1. Fe3W on amorphous Al2O3: r2SCAN with HSE06 band edges (remark: a learned potential made the glass; doubtful) EF − Ev at the interface 4.03 eV